Calculated properties

Ag2ZrO3 in #12 | hybrid DFT (HSE06) | calculated lowest direct bandgap 2.88 eV | calculated band gap in the presence of spin-orbit coupling 2.80 eV | density 6.42 g cm⁻³ | E_hull (compound itself excluded from the hull) 37 meV/atom
Ba3EuBr4F4 in #99 | r²SCAN+rVV10 | calculated lowest direct bandgap 1.18 eV
SrCuScTe2Se in #63 | hybrid DFT (HSE06) | calculated lowest direct bandgap 1.46 eV | calculated band gap in the presence of spin-orbit coupling 0.85 eV | calculated smallest direct gap including spin–orbit coupling (SOC) 1.27 eV
Ag3Mg2P5O16 in #13 | hybrid DFT (HSE06) | calculated lowest direct bandgap 4.64 eV | calculated band gap in the presence of spin-orbit coupling 4.41 eV
quartz-type boron phosphate in #152 | GW (G0W0 from r²SCAN) | calculated lowest direct bandgap 11.19 eV | VBM quasiparticle weight Z 0.83 | Z(CBM) 0.87
HfZrO4 in I41/a | GW (G0W0 from r²SCAN) | calculated lowest direct bandgap 6.47 eV | VBM quasiparticle weight Z 0.78 | Z(CBM) 0.82 | calculated band gap in the presence of spin-orbit coupling 6.43 eV | calculated smallest direct gap including spin–orbit coupling (SOC) 6.47 eV
BaTiOF4 in #5 | r²SCANh | calculated lowest direct bandgap 5.65 eV | calculated band gap in the presence of spin-orbit coupling 5.57 eV | density 4.65 g cm⁻³ | E_hull (compound itself excluded from the hull) 79 meV/atom
CsTlB2Cl8 in #148 | hybrid DFT (HSE06) | calculated lowest direct bandgap 5.95 eV | calculated band gap in the presence of spin-orbit coupling 5.37 eV | calculated smallest direct gap including spin–orbit coupling (SOC) 5.37 eV